Task: estimate the r²SCAN result for Ir₃Te₂Se₆ (R3̄).
Answer: cell volume (hexagonal axes) 714.1 Å³ and number of atoms in the cell 33

Task: estimate the r²SCAN result for ordered Hg₀.₂₅Cd₀.₇₅S₀.₅Se₀.₅ (P3m1).
Answer: cell volume V 218.7 Å³ and number of atoms in the cell 8

Q: What does r2SCAN+rVV10 give for Cs₃SnTe₃ (C2/c)?
A: The cell volume V (Z = 8) is 2559 Å³.

Q: What does BLYP give for silicon(IV) selenide (SiSe₂) (P6₃22)?
A: The unit cell volume is 457.2 Å³ and the number of formula units Z is 4.